Calculated properties

triclinic ordered Hf0.25Zr0.75O2 (space group #2), neutral zirconium vacancy defect, Wyckoff 2i, x = 0.22, y = 0.71, z = 0.52, zirconium-rich growth; DFT-r2SCAN; net magnetic moment change Δμ 0.0 μB
orthorhombic SiS2(110)/orthorhombic GeS(100) stack; r2SCAN+rVV10 with HSE06 band edges; valence band offset ΔE_v (positive if lower in GeS) -1.88 eV; conduction band offset ΔE_c (positive if lower in GeS) 0.31 eV
orthorhombic Mg5Ir6Si (space group #71); DFT-r2SCAN; λ at the reflectance dip 630 nm; reflectance at the dip 45 %
Sc2Ru3Cu (space group R-3m); DFT-r2SCAN; mass density 8.01 g/cm³
monoclinic ordered CaS0.8Se0.2 (010) (space group #12), 6.0 Å thin film; DFT-HSE06; surface EA 2.26 eV
LN-type ZnTiO3, conduction electrons; r2SCAN + spin-orbit coupling; Seebeck coefficient (1e+18 cm⁻³ doping, 600 K) -872 μV K⁻¹; Seebeck coefficient (1e+19 cm⁻³ doping, 600 K) -673 μV K⁻¹; Seebeck coefficient (1e+20 cm⁻³ doping, 600 K) -475 μV K⁻¹; Seebeck coefficient (1e+21 cm⁻³ doping, 600 K) -277 μV K⁻¹
monoclinic MnGa2S2O2 (space group #5); DFT-r2SCAN (remark: not the ground state); net magnetic moment μ 0.71 μ_B/atom
kesterite Ag2ZnSnTe4; r2SCAN+rVV10; average volume of silver atoms by Bader partitioning 25.2 Å³; average volume of zinc atoms by Bader partitioning 17.1 Å³; average volume of tin atoms by Bader partitioning 26.3 Å³; average volume of tellurium atoms by Bader partitioning 39.7 Å³
Ag(111) on CaMoO4(001) (scheelite structure); r2SCAN+rVV10 (remark: this method failed a lab check: a work of adhesion's change between two substrates); interfacial work of separation 0.50 J/m²; adhesion energy W_ad (capped at twice the metal's surface energy) 0.50 J/m²; Young contact angle θ_Y 127 degrees
tetragonal ordered Sr0.25Ca0.75Ag2Al2 (space group #107); BEEF-vdW; calculated E_g 0.00 eV
tetragonal Rb4LiPu3O12 (space group #87); r2SCAN+U; 4p-projected electron count per Rb site in the occupied bands 5.9; mean energy of the filled rubidium 4p states measured from the valence band edge -9.12 eV; 6d-projected electron count per Pu site in the occupied bands 1.7; mean energy of the filled plutonium 6d states measured from the valence band edge -3.48 eV; 5f-projected electron count per Pu site in the occupied bands 4.8; mean energy of the filled plutonium 5f states measured from the valence band edge -2.09 eV
hexagonal Na3Sr3GaP4 (space group #186), evaluated at temperature T = 300 K; r2SCAN+rVV10; median mean free path Λ of thermal energy carriers 33 nm; median speed of heat-carrying phonons 2.7 km s⁻¹; median lifetime of the phonons responsible for heat conduction 12 ps
SrCuSF (space group P4/nmm), F vacancy; r2SCAN with HSE06 band edges; full width at half maximum of the emission band at 300 K for hole capture at charge 0 0.49 eV
tetragonal YNbSn (100) (space group #129), 8.3 Å thin film; DFT-r2SCAN; E_vac − E_F 3.74 eV
Mg5Cd5Y2 (space group Pmmm), 1 + 1 superlattice; DFT-PBEsol; formation enthalpy -0.19 eV/atom
KAgMnBr4 (space group P21/m); r2SCAN+U+rVV10 shifted to the HSE06 gap; zero-frequency electronic refractive index 1.85; optical permittivity ε_opt 3.43; RI at 589 nm 1.89; optical birefringence (λ → ∞) 0.042; 589 nm birefringence 0.044; Abbe no. 28